Computed values

radium platinum oxide (Ra2Pt3O8) [C2/m]
functional: HSE06
theoretical Eg: 2.33 eV

BaGeO2(OH)2 [Cc]
functional: r2SCAN shifted to the HSE06 gap
n(0): 1.68
ε∞: 2.83
refractive index at a wavelength of 589 nm: 1.70
birefringence Δn at long wavelengths: 0.023
double refraction for 589 nm light: 0.024
Abbe number (νd): 56

Ba-Mg-Ag-Al compound BaMg2Ag4Al [R-3m]
functional: r2SCAN
bare Drude plasma energy: 5.09 eV
minimum unscreened plasma energy over polarizations: 3.70 eV
position of the lowest plasmon resonance: 8.13 eV
plasmonic figure of merit −ε′/ε″ at 633 nm: 0.51
opaque-surface solar absorptance α_sol: 29 %
fraction of daylight transmitted by a 10-nm-thick film: 27 %

lithium yttrium ruthenium hydride (LiYRuH6) [F-43m]
functional: r2SCAN
shortest Ru–H bond length: 1.69 Å
shortest Li–H bond length: 2.42 Å
shortest Y–H bond length: 2.42 Å